DFT results

When MgAg8Ga2 (#12) is calculated with r2SCAN (remark: metallic, and in good metals electrons carry most of the heat), the bulk-to-shear modulus ratio is 3.68, the speed of sound (longitudinal) is 3.75 km s⁻¹, the transverse wave speed cT is 1.68 km s⁻¹, the average speed of sound is 1.89 km s⁻¹, the θ_Debye is 219 K and the minimum lattice contribution to the thermal conductivity is 0.60 W/m-K.

We ran r2SCAN on CuRhSnS4 (#74) and found that its bulk-to-shear modulus ratio is 1.98, its speed of sound (longitudinal) is 5.53 km s⁻¹, its transverse wave speed cT is 3.03 km s⁻¹, its average speed of sound is 3.38 km s⁻¹, its θ_Debye is 380 K and its minimum lattice contribution to the thermal conductivity is 0.92 W/m-K.

We ran r2SCAN on LaCu2O4 (#88) and found that its bulk-to-shear modulus ratio is 3.05, its speed of sound (longitudinal) is 5.91 km s⁻¹, its transverse wave speed cT is 2.82 km s⁻¹, its average speed of sound is 3.17 km s⁻¹, its θ_Debye is 412 K and its minimum lattice contribution to the thermal conductivity is 1.2 W/m-K.

We ran r2SCAN on La4CoIn12 (Im-3m) (remark: metallic, and in good metals electrons carry most of the heat) and found that its bulk-to-shear modulus ratio is 1.54, its speed of sound (longitudinal) is 3.80 km s⁻¹, its transverse wave speed cT is 2.24 km s⁻¹, its average speed of sound is 2.48 km s⁻¹, its θ_Debye is 251 K and its minimum lattice contribution to the thermal conductivity is 0.53 W/m-K.

When Lu5Y11O24 (#1) is calculated with r2SCAN, the bulk-to-shear modulus ratio is 2.24, the speed of sound (longitudinal) is 6.21 km s⁻¹, the transverse wave speed cT is 3.28 km s⁻¹, the average speed of sound is 3.67 km s⁻¹, the θ_Debye is 447 K and the minimum lattice contribution to the thermal conductivity is 1.2 W/m-K.

When Ba2Ir4In13 (#36) is calculated with r2SCAN (remark: metallic, and in good metals electrons carry most of the heat), the bulk-to-shear modulus ratio is 2.00, the speed of sound (longitudinal) is 3.73 km s⁻¹, the transverse wave speed cT is 2.04 km s⁻¹, the average speed of sound is 2.28 km s⁻¹, the θ_Debye is 235 K and the minimum lattice contribution to the thermal conductivity is 0.52 W/m-K.

When CuHg2BS4 (#82) is calculated with r2SCAN, the bulk-to-shear modulus ratio is 2.72, the speed of sound (longitudinal) is 4.30 km s⁻¹, the transverse wave speed cT is 2.13 km s⁻¹, the average speed of sound is 2.40 km s⁻¹, the θ_Debye is 266 K and the minimum lattice contribution to the thermal conductivity is 0.66 W/m-K.

We ran r2SCAN on Ti2PdPt9 (#123) (remark: metallic, and in good metals electrons carry most of the heat) and found that its bulk-to-shear modulus ratio is 2.65, its speed of sound (longitudinal) is 4.59 km s⁻¹, its transverse wave speed cT is 2.30 km s⁻¹, its average speed of sound is 2.58 km s⁻¹, its θ_Debye is 311 K and its minimum lattice contribution to the thermal conductivity is 0.84 W/m-K.

We ran r2SCAN on ZnAl5 (#123) (remark: metallic, and in good metals electrons carry most of the heat) and found that its bulk-to-shear modulus ratio is 2.25, its speed of sound (longitudinal) is 6.46 km s⁻¹, its transverse wave speed cT is 3.41 km s⁻¹, its average speed of sound is 3.81 km s⁻¹, its θ_Debye is 454 K and its minimum lattice contribution to the thermal conductivity is 1.2 W/m-K.

We ran r2SCAN on Ca2AuSn2 (#12) (remark: metallic, and in good metals electrons carry most of the heat) and found that its bulk-to-shear modulus ratio is 1.74, its speed of sound (longitudinal) is 3.88 km s⁻¹, its transverse wave speed cT is 2.21 km s⁻¹, its average speed of sound is 2.46 km s⁻¹, its θ_Debye is 245 K and its minimum lattice contribution to the thermal conductivity is 0.52 W/m-K.

We ran r2SCAN on ordered Mn2Ga0.5Al0.5C (#187) (remark: metallic, and in good metals electrons carry most of the heat) and found that its bulk-to-shear modulus ratio is 1.58, its speed of sound (longitudinal) is 6.99 km s⁻¹, its transverse wave speed cT is 4.10 km s⁻¹, its average speed of sound is 4.54 km s⁻¹, its θ_Debye is 603 K and its minimum lattice contribution to the thermal conductivity is 1.7 W/m-K.

When ErCoC (#131) is calculated with r2SCAN (remark: metallic, and in good metals electrons carry most of the heat), the bulk-to-shear modulus ratio is 2.04, the speed of sound (longitudinal) is 5.13 km s⁻¹, the transverse wave speed cT is 2.80 km s⁻¹, the average speed of sound is 3.12 km s⁻¹, the θ_Debye is 379 K and the minimum lattice contribution to the thermal conductivity is 0.99 W/m-K.

We ran r2SCAN on V3Ir2Pt (#123) (remark: metallic, and in good metals electrons carry most of the heat) and found that its bulk-to-shear modulus ratio is 2.03, its speed of sound (longitudinal) is 5.48 km s⁻¹, its transverse wave speed cT is 2.99 km s⁻¹, its average speed of sound is 3.33 km s⁻¹, its θ_Debye is 414 K and its minimum lattice contribution to the thermal conductivity is 1.1 W/m-K.

When Cu6GeMoS8 (#186) is calculated with r2SCAN, the bulk-to-shear modulus ratio is 2.31, the speed of sound (longitudinal) is 4.86 km s⁻¹, the transverse wave speed cT is 2.54 km s⁻¹, the average speed of sound is 2.85 km s⁻¹, the θ_Debye is 319 K and the minimum lattice contribution to the thermal conductivity is 0.78 W/m-K.

When MgFe4Sn6 (I-42m) is calculated with r2SCAN (remark: metallic, and in good metals electrons carry most of the heat), the bulk-to-shear modulus ratio is 1.76, the speed of sound (longitudinal) is 4.17 km s⁻¹, the transverse wave speed cT is 2.37 km s⁻¹, the average speed of sound is 2.64 km s⁻¹, the θ_Debye is 290 K and the minimum lattice contribution to the thermal conductivity is 0.68 W/m-K.

When Ni(BF4)2 (C2/c) is calculated with r²SCAN+U+rVV10, the bulk-to-shear modulus ratio is 1.46, the speed of sound (longitudinal) is 3.01 km s⁻¹, the transverse wave speed cT is 1.80 km s⁻¹, the average speed of sound is 1.99 km s⁻¹, the θ_Debye is 262 K and the minimum lattice contribution to the thermal conductivity is 0.72 W/m-K.

When CrO3 (P21/c) is calculated with r²SCAN+rVV10, the bulk-to-shear modulus ratio is 1.74, the speed of sound (longitudinal) is 2.73 km s⁻¹, the transverse wave speed cT is 1.55 km s⁻¹, the average speed of sound is 1.73 km s⁻¹, the θ_Debye is 212 K and the minimum lattice contribution to the thermal conductivity is 0.55 W/m-K.

We ran r2SCAN on V2Mo2Cr (#63) (remark: metallic, and in good metals electrons carry most of the heat) and found that its bulk-to-shear modulus ratio is 2.04, its speed of sound (longitudinal) is 6.13 km s⁻¹, its transverse wave speed cT is 3.34 km s⁻¹, its average speed of sound is 3.72 km s⁻¹, its θ_Debye is 460 K and its minimum lattice contribution to the thermal conductivity is 1.2 W/m-K.

We ran r2SCAN on Mn3Pt4Cu (#47) (remark: metallic, and in good metals electrons carry most of the heat) and found that its bulk-to-shear modulus ratio is 2.18, its speed of sound (longitudinal) is 4.57 km s⁻¹, its transverse wave speed cT is 2.44 km s⁻¹, its average speed of sound is 2.72 km s⁻¹, its θ_Debye is 333 K and its minimum lattice contribution to the thermal conductivity is 0.89 W/m-K.

When ordered InGa0.5Al0.5S3 (#15) is calculated with r2SCAN, the bulk-to-shear modulus ratio is 1.84, the speed of sound (longitudinal) is 4.02 km s⁻¹, the transverse wave speed cT is 2.26 km s⁻¹, the average speed of sound is 2.51 km s⁻¹, the θ_Debye is 263 K and the minimum lattice contribution to the thermal conductivity is 0.59 W/m-K.

We ran r²SCAN+rVV10 on C10H14CuN4O12 (#2) and found that its bulk-to-shear modulus ratio is 2.56, its speed of sound (longitudinal) is 4.41 km s⁻¹, its transverse wave speed cT is 2.23 km s⁻¹, its average speed of sound is 2.50 km s⁻¹, its θ_Debye is 358 K and its minimum lattice contribution to the thermal conductivity is 1.1 W/m-K.

When ordered W0.375Mo0.625 (#25) is calculated with r2SCAN (remark: metallic, and in good metals electrons carry most of the heat), the bulk-to-shear modulus ratio is 2.08, the speed of sound (longitudinal) is 5.92 km s⁻¹, the transverse wave speed cT is 3.20 km s⁻¹, the average speed of sound is 3.57 km s⁻¹, the θ_Debye is 424 K and the minimum lattice contribution to the thermal conductivity is 1.1 W/m-K.

When Y4ZrSb5 (#87) is calculated with r²SCAN+rVV10 (remark: metallic, and in good metals electrons carry most of the heat), the bulk-to-shear modulus ratio is 1.65, the speed of sound (longitudinal) is 4.60 km s⁻¹, the transverse wave speed cT is 2.66 km s⁻¹, the average speed of sound is 2.95 km s⁻¹, the θ_Debye is 288 K and the minimum lattice contribution to the thermal conductivity is 0.59 W/m-K.

When ordered La4As2.5P0.5 (#82) is calculated with r²SCAN+rVV10 (remark: metallic, and in good metals electrons carry most of the heat), the bulk-to-shear modulus ratio is 1.99, the speed of sound (longitudinal) is 4.18 km s⁻¹, the transverse wave speed cT is 2.29 km s⁻¹, the average speed of sound is 2.56 km s⁻¹, the θ_Debye is 253 K and the minimum lattice contribution to the thermal conductivity is 0.54 W/m-K.